First-principles data

[DFT-r2SCAN] YWB4 in Pbam: unit-cell volume (Z = 4) = 254.4 Å³